Computed values

r²SCAN+rVV10 gives clausthalite (lead monoselenide) a conventional cell volume of 231.6 Å³ and a number of formula units Z of 4.
DFT-PBE gives tetragonal TaSbSe5 in No. 107 a conventional cell volume (Z = 2) of 657.6 Å³ and a volume per atom of 46.97 Å³.
MS0 predicts that zinc-blende HgSe in F-43m has a conventional cell volume of 233.6 Å³ and a number of atoms in the cell of 8.
r²SCAN+rVV10 predicts that monoclinic tellurium disulfide (TeS2) in No. 5 has a conventional cell volume (Z = 4) of 329.5 Å³.
vdW-DF-cx gives trigonal Cd6S3TeSe2 in No. 157 a conventional cell volume of 337.5 Å³ and a number of atoms in the cell of 12.
MS2 predicts that cubic RuRhGaGe in No. 216 has a conventional cell volume (Z = 4) of 217.0 Å³.
DFT-r2SCAN predicts that brucite-type cadmium dihydroxide has a conventional cell volume of 49.90 Å³ and a number of atoms in the cell of 5.
r²SCAN+U+rVV10 predicts that tetragonal Rb3Cu2Br2Cl5 in No. 139 has a conventional cell volume (Z = 2) of 624.7 Å³ and a volume per atom of 26.03 Å³.
DFT-r2SCAN predicts that tetragonal V14Cr in No. 136 has a conventional cell volume (Z = 2) of 403.8 Å³.
MACE-MPA-0 (machine-learned potential) predicts that orthorhombic Ag5Al6 in No. 71 (remark: doubtful: it relaxed to a cell whose proportions differ from the given one's by over 8%) has a conventional cell volume (22 atoms) of 382.7 Å³.
DFT-r2SCAN gives orthorhombic rhodium monogermanide (RhGe) in No. 62 a conventional cell volume (8 atoms) of 120.9 Å³.
PET-OMat-S (machine-learned potential) gives SrCa3Ag6In2 in Pm a conventional cell volume of 304.4 Å³ and a number of atoms in the cell of 12.
GAM gives rhombohedral In4PAsSb2 in No. 160 a conventional cell volume (hexagonal axes) of 802.8 Å³, a number of formula units Z of 3 and a volume per atom of 33.45 Å³.
DFT-r2SCAN predicts that Mg6IrO8 in Fm-3m has a conventional cell volume of 604.2 Å³, a number of formula units Z of 4 and a volume per atom of 10.07 Å³.
DFT-PBEsol predicts that RuCoAl2 in P4/mmm has a conventional cell volume (Z = 1) of 49.09 Å³ and a volume per atom of 12.27 Å³.
r²SCAN+U gives monoclinic copper monoxide (CuO) in No. 10 a conventional cell volume of 251.0 Å³, a number of formula units Z of 12 and a volume per atom of 10.46 Å³.
r²SCAN+rVV10 predicts that rhombohedral Tl2SrSnSe3 in No. 160 has a conventional cell volume (hexagonal axes) of 633.4 Å³ and a number of atoms in the cell of 21.
r²SCAN+U+rVV10 predicts that tetragonal Ag2CoI4 in No. 121 has a conventional cell volume (14 atoms) of 491.3 Å³.
DFT-PBE gives tetragonal Ta4N5 in No. 87 a conventional cell volume of 204.0 Å³ and a number of formula units Z of 2.
DFT-r2SCAN gives monoclinic Ti2Se2S in No. 11 a conventional cell volume of 201.7 Å³, a number of atoms in the cell of 10 and a volume per atom of 20.17 Å³.
r²SCAN+D3(BJ)-ATM gives cubic MgScZrIr in No. 216 a conventional cell volume of 297.6 Å³ and a number of formula units Z of 4.
PET-OMat-S (machine-learned potential) gives Co2ZnSn in Fm-3m a conventional cell volume (16 atoms) of 216.5 Å³.
DFT-PBEsol gives monoclinic Nb2S5 in No. 12 a conventional cell volume (Z = 2) of 363.4 Å³.
MACE-MPA-0 (machine-learned potential) gives orthorhombic Ti2NbSn in No. 63 a conventional cell volume of 287.7 Å³ and a number of formula units Z of 4.
DFT-r2SCAN gives rhombohedral In3AlP3Bi in No. 160 a conventional cell volume (hexagonal axes) of 648.6 Å³ and a number of atoms in the cell of 24.
DFT-r2SCAN predicts that tetragonal Fe5Ga3 in No. 139 has a conventional cell volume of 203.2 Å³, a number of formula units Z of 2 and a volume per atom of 12.70 Å³.
r²SCAN+rVV10 gives AlPS4 in P-42c a conventional cell volume (12 atoms) of 289.1 Å³.
DFT-r2SCAN gives monoclinic RbUO2(AsO4) in No. 15 a conventional cell volume (Z = 4) of 679.3 Å³.
PET-MAD-S 1.6+D3(BJ) (machine-learned potential) gives monoclinic CsH2As in No. 5 a conventional cell volume of 183.4 Å³ and a number of atoms in the cell of 8.
DFT (LDA) gives ilmenite-type magnesium metagermanate a conventional cell volume (hexagonal axes) of 285.2 Å³ and a number of formula units Z of 6.
DFT-PBEsol predicts that tetragonal CaMnFeBi2 in No. 119 has a conventional cell volume of 222.0 Å³ and a number of atoms in the cell of 10.
r²SCAN+D3(BJ) gives rhombohedral TeSe2 in No. 166 a conventional cell volume (hexagonal axes, 9 atoms) of 251.7 Å³.